formula; space group; theory; result
NbVO4; P21/c; hybrid DFT (HSE06); theoretical smallest direct gap 2.51 eV
CuGeAsS; R3m; hybrid DFT (HSE06); "theoretical smallest direct gap 0.45 eV; theoretical E_g (with SOC) 0.45 eV"
Cs₃Li₂Br₅; No. 44; hybrid DFT (HSE06); "theoretical smallest direct gap 5.61 eV; theoretical E_g (with SOC) 5.53 eV"
SrSiS3; P21/c; r²SCAN+rVV10; theoretical smallest direct gap 3.59 eV
CdIn₂SnAs₄; No. 82; hybrid DFT (HSE06); theoretical smallest direct gap 0.26 eV
SnGe₂Se₂S; No. 36; hybrid DFT (HSE06); "theoretical smallest direct gap 2.01 eV; theoretical E_g (with SOC) 1.64 eV; theoretical minimum direct band gap with spin-orbit coupling 1.98 eV"
FrAuPuSe₃; No. 63; r²SCAN+rVV10; theoretical smallest direct gap 0.43 eV
Pb₂MgCl₆; No. 136; hybrid DFT (HSE06); "theoretical smallest direct gap 4.60 eV; theoretical E_g (with SOC) 3.88 eV; theoretical minimum direct band gap with spin-orbit coupling 3.93 eV"
LiAgF₆; No. 148; DFT (r2SCAN); theoretical smallest direct gap 1.84 eV
KSnIO₆; No. 149; hybrid DFT (HSE06); "theoretical smallest direct gap 4.43 eV; crystallographic density D_x 4.35 g/cm³; energy above the convex hull of competing phases 25 meV/atom"
CaLaTi₂O₆; No. 7; hybrid DFT (HSE06); theoretical smallest direct gap 1.30 eV
PbThTe₃; No. 11; hybrid DFT (HSE06); "theoretical smallest direct gap 1.14 eV; theoretical E_g (with SOC) 0.84 eV; theoretical minimum direct band gap with spin-orbit coupling 0.98 eV"
C₁₀H₁₄N₈O₄S₂; No. 14; hybrid DFT (HSE06); "theoretical smallest direct gap 4.99 eV; theoretical E_g (with SOC) 4.99 eV"
CsGdBeS₃; No. 63; hybrid DFT (HSE06); theoretical smallest direct gap 3.59 eV
CaHf7O15; P-1; hybrid DFT (HSE06); "theoretical smallest direct gap 5.71 eV; theoretical E_g (with SOC) 5.69 eV; theoretical minimum direct band gap with spin-orbit coupling 5.69 eV"
BeInAl2SiN5; P21; hybrid DFT (HSE06); "theoretical smallest direct gap 4.46 eV; crystallographic density D_x 4.43 g/cm³; energy above the convex hull of competing phases 83 meV/atom"